First-principles data

Within BLYP, rutile manganese(II) fluoride is found to have a spin moment of Mn of 4.18 μB. In the lab, it shows an ordered moment of 5 μB (rutile, for Mn).

FeNi<sub>3</sub> (Pmmn) was studied in r²SCAN, where its mean Bader charge (Fe) equals 0.50 e and its mean Bader charge (Ni) equals -0.17 e.

Within HSE, BePb<sub>3</sub>STe<sub>3</sub> (R3m) is found to have an energy of formation of -0.35 eV/atom.

Within r²SCAN, Hf<sub>3</sub>ZrC<sub>3</sub>N (Pm-3m) is found to have a volume of 12.4 Å³/atom.

Within r²SCAN, Sc<sub>3</sub>RuGa<sub>2</sub>AlGe<sub>2</sub> (Amm2) is found to have a quadrupole coupling size (Ga) of 42.5 MHz, a highest NQR line (Ga) of 22.0 MHz, a field gradient Vzz (Al) of -3.62 ×10²¹ V/m², a field gradient's asymmetry (Al) of 0.39, a quadrupole coupling size (Al) of 12.8 MHz and a highest NQR line (Al) of 3.74 MHz.

Within r²SCAN, Co<sub>2</sub>FeAl (P4/mmm) is found to have a states at the Fermi level of 0.21 per eV per atom.

Hf<sub>2</sub>Pt<sub>3</sub> (I4/mmm) was studied in GGA-PBEsol (remark: without LO-TO splitting), where its top optical phonon equals 174 cm-1.

A neutral Ru vacancy defect in praseodymium ruthenate pyrochlore (in the ruthenium-rich limit) was studied in r²SCAN, where its unrelaxed formation energy equals 6.56 eV.

A (100)-oriented slab of Y<sub>2</sub>Ge<sub>3</sub>N<sub>4</sub>O<sub>3</sub> (thickness: approx. 8 Å, indexing: ordered cell, substitution: P for outermost N) was studied in HSE03, where its computed smallest direct gap equals 0.665 eV.

BeS (beryllium sulfide) (P6<sub>3</sub>mc) was studied in r²SCAN, where its largest shear thickness coupling k2 equals 0.6 %, its largest clamped film e31f equals 0.21 C/m² and its largest harvesting figure equals 0.7 GPa.

Ba<sub>2</sub>Si<sub>3</sub>O<sub>8</sub> (dibarium trisilicate) (P2<sub>1</sub>/c) was studied in r²SCAN, where its density equals 3.93 g/cm³ and its cohesive energy equals 6.33 eV/atom. As measured, it has a density of 3.93 g/cm³.

Cs<sub>3</sub>LiNp<sub>3</sub>S<sub>8</sub> (R-3m) was studied in HSE, where its computed least direct gap equals 2.35 eV.

Zr<sub>2</sub>Si (dizirconium silicide) (I4/mcm) was studied in r²SCAN, where its electron phonon coupling lambda equals 0.23, its three lowest branches share of lambda equals 18 %, its superconducting temperature equals 0.00 K, its superconducting temperature anisotropic equals 0.00 K, its Sommerfeld coefficient with phonon enhancement equals 3.8 mJ/(K² mol of formula units) and its states of both spins at Fermi level equals 0.43 per eV per atom.

SrCo<sub>6</sub>O<sub>11</sub> (P6<sub>3</sub>/mmc) was studied in HSE, where its computed band gap equals 1.23 eV.

BaAg2GeSeS3 (P1) was studied in r2SCAN+rVV10 (remark: without LO-TO splitting), where its top optical phonon equals 387 cm-1.

Fe7SnN2 (P4/mmm) was studied in r²SCAN, where its computed band gap with spin-orbit coupling equals 0.00 eV.

Zr<sub>2</sub>CoNi<sub>3</sub>Si<sub>4</sub> (P-4m2) was studied in r²SCAN, where its resistivity times mean free path along worst axis equals 27.0 ×10⁻¹⁶ Ω m².

Within r²SCAN, LiRu<sub>2</sub>O<sub>4</sub> (Fd-3m) is found to have a net moment of 0.43 μB/atom.

CdZn<sub>3</sub>Se<sub>3</sub>Te (R3m) was studied in HISS, where its elastic constant C13 equals 35.43 GPa, its elastic constant C33 equals 105.0 GPa, its elastic constant C44 equals 22.30 GPa, its Poisson's ratio (Hill average) equals 0.311, its longitudinal speed of sound in a polycrystal equals 4.140 km/s and its transverse speed of sound in a polycrystal equals 2.169 km/s.

Within r²SCAN, Ag<sub>3</sub>Sn (Imm2) is found to have an electron phonon coupling lambda of 0.40, a three lowest branches share of lambda of 42 %, a superconducting temperature of 0.15 K, a superconducting temperature anisotropic of 0.16 K, a superconducting temperature by McMillan's formula of 0.17 K and a superconducting temperature by Allen and Dynes formula of 0.18 K. When Ag3Sn (Pmmn) is measured, the superconducting temperature is 1.36 K.

BaSrHgP<sub>2</sub> (Cmc2<sub>1</sub>) was studied in DFT-LDA, where its volume equals 26.8 Å³/atom.

In substituting for Sn in Sr<sub>2</sub>Sn (Pnma) was studied in r2SCAN with HSE06 band edges, where its zero phonon line (hole capture at charge -1) equals 0.37 eV, its relaxation energy (hole capture at charge -1) equals 0.11 eV, its emission peak if radiative (hole capture at charge -1) equals 0.26 eV and its emission width at 300 K (hole capture at charge -1) equals 0.18 eV.

Within r2SCAN + SOC, electrons in Tb2Ti2O7 (Fd-3m) is found to have a highest power factor over relaxation time (300 K) of 13 ×10¹⁰ W/(m K² s), a highest power factor over relaxation time (600 K) of 30 ×10¹⁰ W/(m K² s) and a highest power factor over relaxation time (900 K) of 35 ×10¹⁰ W/(m K² s).

MnNb2O6 (P42/mnm) (on the lattice of CuNb2O6) was studied in r²SCAN, where its net moment equals 0.56 μB/atom.